compound & theory & remark & valence band discontinuity ΔEv (positive if higher in the film) [eV] & conduction band discontinuity ΔEc (positive if higher in the film) [eV] \\
\hline
calcium titanate (010)/t-HfO2(100) junction & r2SCAN+rVV10 with HSE06 band edges & - & 0.419 & -1.96 \\
barium stannate (100)/t-ZrO2(001) junction & r2SCAN+rVV10 with HSE06 band edges & - & 1.11 & -2.00 \\
cubic lead titanate (100)/antimony selenide (100) junction & r2SCAN+rVV10 with HSE06 band edges & - & -0.514 & 0.852 \\
IGZO(11-20)/In6WO12(11-20) junction & r2SCAN+rVV10 with HSE06 band edges & - & 0.40 & -0.33 \\
zinc silicon arsenide (110)/Ga2AsP(112) [zincblende (110)] junction, coincidence cell 2 & r2SCAN+rVV10 with HSE06 band edges & not checked against measurements & 0.04 & -0.02 \\
bismuth oxide (010)/niobium pentoxide (100) junction & r2SCAN+rVV10 with HSE06 band edges & - & 0.977 & -0.0692 \\
barium oxide (100)/Bi2TeO6(010) junction & r2SCAN+rVV10 with HSE06 band edges & - & 0.96 & 1.23 \\
boron suboxide (10-11)/silicon(100) junction & r2SCAN+rVV10 with HSE06 band edges & - & -1.43 & 0.254 \\